Calculated properties

When AgPb2PaS5 (Cmc21) is calculated with r²SCAN+rVV10 shifted to the HSE06 gap, the theoretical onset–gap separation (E_onset − E_gap) is 0.35 eV, the optical absorption edge at 10 μm⁻¹ (direct transitions only) is 2.77 eV, the direct contribution to the absorption coefficient at 589 nm is 0.00 per μm and the theoretical maximum power conversion efficiency of a 0.5 μm thick solar cell from direct absorption is 12.8 %.
We ran r²SCAN+rVV10 shifted to the HSE06 gap on C (Immm) and found that its theoretical onset–gap separation (E_onset − E_gap) is 0.33 eV, its optical absorption edge at 10 μm⁻¹ (direct transitions only) is 2.72 eV, its direct contribution to the absorption coefficient at 589 nm is 2.0 per μm and its theoretical maximum power conversion efficiency of a 0.5 μm thick solar cell from direct absorption is 22.1 %.
When Ca2FeAl2Si4BO16 (P-1) is calculated with r²SCAN+U shifted to the HSE06 gap, the theoretical onset–gap separation (E_onset − E_gap) is 0.03 eV, the optical absorption edge at 10 μm⁻¹ (direct transitions only) is 5.75 eV, the direct contribution to the absorption coefficient at 589 nm is 0.00 per μm and the theoretical maximum power conversion efficiency of a 0.5 μm thick solar cell from direct absorption is 4.3 %.
We ran r²SCAN+U+rVV10 shifted to the HSE06 gap on Rb2VI5 (Cm) and found that its theoretical onset–gap separation (E_onset − E_gap) is 0.43 eV, its optical absorption edge at 10 μm⁻¹ (direct transitions only) is 2.66 eV, its direct contribution to the absorption coefficient at 589 nm is 0.14 per μm and its theoretical maximum power conversion efficiency of a 0.5 μm thick solar cell from direct absorption is 13.7 %.
We ran r²SCAN shifted to the HSE06 gap on the barium copper phosphide BaCuP (I41md) and found that its theoretical onset–gap separation (E_onset − E_gap) is 0.07 eV, its optical absorption edge at 10 μm⁻¹ (direct transitions only) is 1.83 eV, its direct contribution to the absorption coefficient at 589 nm is 27 per μm and its theoretical maximum power conversion efficiency of a 0.5 μm thick solar cell from direct absorption is 25.9 %.
We ran r²SCAN+rVV10 shifted to the HSE06 gap on the niobium sulfide Nb2S9 (P-1) and found that its theoretical onset–gap separation (E_onset − E_gap) is 0.05 eV, its optical absorption edge at 10 μm⁻¹ (direct transitions only) is 2.29 eV, its direct contribution to the absorption coefficient at 589 nm is 1.5 per μm and its theoretical maximum power conversion efficiency of a 0.5 μm thick solar cell from direct absorption is 20.2 %.
When Pb4RhSb3O13 (R3m) is calculated with r²SCAN shifted to the HSE06 gap, the theoretical onset–gap separation (E_onset − E_gap) is 1.36 eV, the optical absorption edge at 10 μm⁻¹ (direct transitions only) is 3.80 eV, the direct contribution to the absorption coefficient at 589 nm is 0.42 per μm and the theoretical maximum power conversion efficiency of a 0.5 μm thick solar cell from direct absorption is 12.4 %.
We ran r²SCAN shifted to the HSE06 gap on the magnesium aluminum boride MgAl2B28 (P1) and found that its theoretical onset–gap separation (E_onset − E_gap) is 0.48 eV, its optical absorption edge at 10 μm⁻¹ (direct transitions only) is 3.24 eV, its direct contribution to the absorption coefficient at 589 nm is 3.3 per μm and its theoretical maximum power conversion efficiency of a 0.5 μm thick solar cell from direct absorption is 20.6 %.
We ran r²SCAN+rVV10 shifted to the HSE06 gap on Ca3CdSe4 (P4/mmm) and found that its theoretical onset–gap separation (E_onset − E_gap) is 0.29 eV, its optical absorption edge at 10 μm⁻¹ (direct transitions only) is 3.39 eV, its direct contribution to the absorption coefficient at 589 nm is 0.34 per μm and its theoretical maximum power conversion efficiency of a 0.5 μm thick solar cell from direct absorption is 16.0 %.
We ran r²SCAN+U shifted to the HSE06 gap on MnTcO4F (C2/m) and found that its theoretical onset–gap separation (E_onset − E_gap) is 0.00 eV, its optical absorption edge at 10 μm⁻¹ (direct transitions only) is 2.85 eV, its direct contribution to the absorption coefficient at 589 nm is 0.00 per μm and its theoretical maximum power conversion efficiency of a 0.5 μm thick solar cell from direct absorption is 16.6 %.
When TiSnSe3 (Pnma) is calculated with r²SCAN+rVV10 shifted to the HSE06 gap, the theoretical onset–gap separation (E_onset − E_gap) is 0.17 eV, the optical absorption edge at 10 μm⁻¹ (direct transitions only) is 1.25 eV, the direct contribution to the absorption coefficient at 589 nm is 46 per μm and the theoretical maximum power conversion efficiency of a 0.5 μm thick solar cell from direct absorption is 17.4 %.
When Tl2CuCl3F (Cmmm) is calculated with r²SCAN shifted to the HSE06 gap, the theoretical onset–gap separation (E_onset − E_gap) is 0.21 eV, the optical absorption edge at 10 μm⁻¹ (direct transitions only) is 3.36 eV, the direct contribution to the absorption coefficient at 589 nm is 0.00 per μm and the theoretical maximum power conversion efficiency of a 0.5 μm thick solar cell from direct absorption is 5.8 %.
We ran r²SCAN+rVV10 shifted to the HSE06 gap on the Sr-Mg-Bi compound Sr2MgBi2 (Cmc21) and found that its theoretical onset–gap separation (E_onset − E_gap) is 0.12 eV, its optical absorption edge at 10 μm⁻¹ (direct transitions only) is 1.98 eV, its direct contribution to the absorption coefficient at 589 nm is 13 per μm and its theoretical maximum power conversion efficiency of a 0.5 μm thick solar cell from direct absorption is 28.2 %.
We ran r²SCAN+rVV10 shifted to the HSE06 gap on the barium lanthanum indium selenide Ba3LaInSe6 (R-3c) and found that its theoretical onset–gap separation (E_onset − E_gap) is 0.19 eV, its optical absorption edge at 10 μm⁻¹ (direct transitions only) is 3.12 eV, its direct contribution to the absorption coefficient at 589 nm is 0.00 per μm and its theoretical maximum power conversion efficiency of a 0.5 μm thick solar cell from direct absorption is 9.4 %.
We ran r²SCAN shifted to the HSE06 gap on LaCuSnS3 (P21/m) and found that its theoretical onset–gap separation (E_onset − E_gap) is 0.44 eV, its optical absorption edge at 10 μm⁻¹ (direct transitions only) is 3.11 eV, its direct contribution to the absorption coefficient at 589 nm is 0.00 per μm and its theoretical maximum power conversion efficiency of a 0.5 μm thick solar cell from direct absorption is 9.8 %.
When PdPTe (Pbcn) is calculated with r²SCAN+rVV10 shifted to the HSE06 gap, the theoretical onset–gap separation (E_onset − E_gap) is 0.36 eV, the optical absorption edge at 10 μm⁻¹ (direct transitions only) is 1.66 eV, the direct contribution to the absorption coefficient at 589 nm is 43 per μm and the theoretical maximum power conversion efficiency of a 0.5 μm thick solar cell from direct absorption is 24.0 %.
We ran r²SCAN+U shifted to the HSE06 gap on CrRhSbO6 (P42nm) and found that its theoretical onset–gap separation (E_onset − E_gap) is 0.05 eV, its optical absorption edge at 10 μm⁻¹ (direct transitions only) is 1.39 eV, its direct contribution to the absorption coefficient at 589 nm is 14 per μm and its theoretical maximum power conversion efficiency of a 0.5 μm thick solar cell from direct absorption is 31.9 %.
We ran r²SCAN shifted to the HSE06 gap on the sodium chromium titanium sulfide Na2Cr2TiS6 (C2/m) and found that its theoretical onset–gap separation (E_onset − E_gap) is 0.14 eV, its optical absorption edge at 10 μm⁻¹ (direct transitions only) is 2.04 eV and its theoretical maximum power conversion efficiency of a 0.5 μm thick solar cell from direct absorption is 22.5 %.
When Ga3AsTeSe2 (Cm) is calculated with r²SCAN+rVV10 shifted to the HSE06 gap, the theoretical onset–gap separation (E_onset − E_gap) is 0.73 eV, the optical absorption edge at 10 μm⁻¹ (direct transitions only) is 2.63 eV, the direct contribution to the absorption coefficient at 589 nm is 2.5 per μm and the theoretical maximum power conversion efficiency of a 0.5 μm thick solar cell from direct absorption is 17.9 %.
We ran r²SCAN shifted to the HSE06 gap on the lithium lanthanum zirconium nitride LiLaZr2N4 (Cmcm) and found that its theoretical onset–gap separation (E_onset − E_gap) is 0.69 eV, its optical absorption edge at 10 μm⁻¹ (direct transitions only) is 2.22 eV, its direct contribution to the absorption coefficient at 589 nm is 8.3 per μm and its theoretical maximum power conversion efficiency of a 0.5 μm thick solar cell from direct absorption is 14.7 %.
We ran r²SCAN+rVV10 shifted to the HSE06 gap on C8H18N10S2 (P-1) and found that its theoretical onset–gap separation (E_onset − E_gap) is 0.01 eV, its optical absorption edge at 10 μm⁻¹ (direct transitions only) is 3.56 eV, its direct contribution to the absorption coefficient at 589 nm is 0.00 per μm and its theoretical maximum power conversion efficiency of a 0.5 μm thick solar cell from direct absorption is 2.0 %.
We ran r²SCAN+rVV10 shifted to the HSE06 gap on the sodium cerium praseodymium selenide Na2CePrSe4 (P2/m) (remark: 4f levels left out) and found that its theoretical onset–gap separation (E_onset − E_gap) is 0.19 eV, its optical absorption edge at 10 μm⁻¹ (direct transitions only) is 4.74 eV, its direct contribution to the absorption coefficient at 589 nm is 0.00 per μm and its theoretical maximum power conversion efficiency of a 0.5 μm thick solar cell from direct absorption is 4.6 %.
We ran r²SCAN+rVV10 shifted to the HSE06 gap on Sr3AsN (P21/m) and found that its theoretical onset–gap separation (E_onset − E_gap) is 0.40 eV, its optical absorption edge at 10 μm⁻¹ (direct transitions only) is 2.32 eV, its direct contribution to the absorption coefficient at 589 nm is 3.4 per μm and its theoretical maximum power conversion efficiency of a 0.5 μm thick solar cell from direct absorption is 21.3 %.
When Ag2BiSbS4 (Imma) is calculated with r²SCAN shifted to the HSE06 gap, the theoretical onset–gap separation (E_onset − E_gap) is 0.88 eV, the optical absorption edge at 10 μm⁻¹ (direct transitions only) is 1.91 eV, the direct contribution to the absorption coefficient at 589 nm is 21 per μm and the theoretical maximum power conversion efficiency of a 0.5 μm thick solar cell from direct absorption is 11.1 %.
We ran r²SCAN+rVV10 shifted to the HSE06 gap on CaMnTe2 (P-3m1) and found that its theoretical onset–gap separation (E_onset − E_gap) is 0.48 eV, its optical absorption edge at 10 μm⁻¹ (direct transitions only) is 2.59 eV, its direct contribution to the absorption coefficient at 589 nm is 0.034 per μm and its theoretical maximum power conversion efficiency of a 0.5 μm thick solar cell from direct absorption is 13.5 %.
When K3PrHo2Te6 (C2/m) is calculated with r²SCAN+rVV10 shifted to the HSE06 gap (remark: 4f levels left out), the theoretical onset–gap separation (E_onset − E_gap) is 0.89 eV, the optical absorption edge at 10 μm⁻¹ (direct transitions only) is 2.90 eV, the direct contribution to the absorption coefficient at 589 nm is 0.00 per μm and the theoretical maximum power conversion efficiency of a 0.5 μm thick solar cell from direct absorption is 4.9 %.
When RbKGa3 (I4/mmm) is calculated with r²SCAN shifted to the HSE06 gap, the theoretical onset–gap separation (E_onset − E_gap) is 0.37 eV, the optical absorption edge at 10 μm⁻¹ (direct transitions only) is 1.37 eV, the direct contribution to the absorption coefficient at 589 nm is 54 per μm and the theoretical maximum power conversion efficiency of a 0.5 μm thick solar cell from direct absorption is 14.4 %.
We ran r²SCAN+rVV10 shifted to the HSE06 gap on Na2HgCdBr6 (R3) and found that its theoretical onset–gap separation (E_onset − E_gap) is 0.30 eV, its optical absorption edge at 10 μm⁻¹ (direct transitions only) is 3.31 eV, its direct contribution to the absorption coefficient at 589 nm is 0.00 per μm and its theoretical maximum power conversion efficiency of a 0.5 μm thick solar cell from direct absorption is 7.7 %.
When the sodium titanium vanadium oxide Na3TiV3O8 (C2/m) is calculated with r²SCAN+U shifted to the HSE06 gap, the theoretical onset–gap separation (E_onset − E_gap) is 0.53 eV, the optical absorption edge at 10 μm⁻¹ (direct transitions only) is 2.93 eV, the direct contribution to the absorption coefficient at 589 nm is 0.00 per μm and the theoretical maximum power conversion efficiency of a 0.5 μm thick solar cell from direct absorption is 4.9 %.
When Sr2CoPN (P21/m) is calculated with r²SCAN shifted to the HSE06 gap, the theoretical onset–gap separation (E_onset − E_gap) is 0.08 eV, the optical absorption edge at 10 μm⁻¹ (direct transitions only) is 2.24 eV and the theoretical maximum power conversion efficiency of a 0.5 μm thick solar cell from direct absorption is 20.3 %.
We ran r²SCAN+U shifted to the HSE06 gap on the barium lanthanum tungsten oxide Ba2LaWO6 (C2/m) and found that its theoretical onset–gap separation (E_onset − E_gap) is 1.50 eV, its optical absorption edge at 10 μm⁻¹ (direct transitions only) is 2.61 eV, its direct contribution to the absorption coefficient at 589 nm is 0.15 per μm and its theoretical maximum power conversion efficiency of a 0.5 μm thick solar cell from direct absorption is 6.5 %.
We ran r²SCAN+rVV10 shifted to the HSE06 gap on TlAg2RhCl8 (P2/m) and found that its theoretical onset–gap separation (E_onset − E_gap) is 0.76 eV, its optical absorption edge at 10 μm⁻¹ (direct transitions only) is 2.21 eV, its direct contribution to the absorption coefficient at 589 nm is 2.3 per μm and its theoretical maximum power conversion efficiency of a 0.5 μm thick solar cell from direct absorption is 15.1 %.